Calculated properties

[r2SCAN] orthorhombic CrB4 (chromium tetraboride) (space group Immm), under uniaxial strain of -1.6% in the [100] direction: density of states within about 0.2 eV of the Fermi energy = 0.083 states/eV per atom, strain energy = 2.823 meV per atom, uniaxial normal stress (compression negative) = -7.906 GPa
[r²SCAN+rVV10] rhombohedral Cs5I8K3 (space group R-3m): shortest K–I distance = 3.58 Å, shortest Cs–I distance = 3.72 Å
[r2SCAN] tetragonal BaNi2P2 (space group I4/mmm): ε_2^inter(3 eV) = 5.4, ε_2^inter(5 eV) = 7.5
[HSE06 with spin–orbit coupling] SrZrSi3O9 (space group P-6c2), holes: thermopower S with 1e+18 carriers/cm³ at 300 K = 704 μV K⁻¹, thermopower S with 1e+19 carriers/cm³ at 300 K = 505 μV K⁻¹, thermopower S with 1e+20 carriers/cm³ at 300 K = 307 μV K⁻¹, thermopower S with 1e+21 carriers/cm³ at 300 K = 113 μV K⁻¹
[HSE06+D3(BJ)] trigonal Pt2Se6Ti (space group P-3m1), at 6 gigapascals: cell volume per atom = 18.4 Å³/atom
[r²SCAN+rVV10] orthorhombic C7H8N4 (space group P21212): C11 = 21.2 GPa, C12 = 10.4 GPa, C13 = 8.9 GPa, C22 = 30.0 GPa, C23 = 8.3 GPa, C33 = 13.9 GPa
[r²SCAN+rVV10] triclinic C30H28N4 (space group P-1): mean Bader effective charge Q_B of C = 0.13 e, mean Bader effective charge Q_B of H = 0.04 e, mean Bader effective charge Q_B of N = -1.27 e
[r2SCAN] monoclinic NaO6ReSr2 (space group P21/c): number of 5d electrons per rhenium atom in filled states = 3.8, normalized first moment of the occupied Re 5d projected density of states about the VBM = -4.57 eV, number of 2p electrons per oxygen atom in filled states = 5.0, normalized first moment of the occupied O 2p projected density of states about the VBM = -1.79 eV